Crystal & Space group & Theory & Remark & Result \\
\hline
Si3Ge5 & Pm & GFN1-xTB (tight binding) & - & cell volume 374.8 Å³; number of formula units Z 2 \\
CrNi2O5 & I41/amd & r2SCAN meta-GGA & - & cell volume V (32 atoms) 361.0 Å³ \\
FeTiNb & Imma & r2SCAN meta-GGA & doubtful & unit cell volume 183.2 Å³; number of formula units Z 4; volume per atom 15.27 Å³ \\
PtThP & P-6m2 & r2SCAN meta-GGA & - & unit cell volume 61.35 Å³; number of formula units Z 1 \\